First-principles data

Rb2KVO4 (P21/m) by r2SCAN meta-GGA → conventional cell volume (Z = 2) 307.5 Å³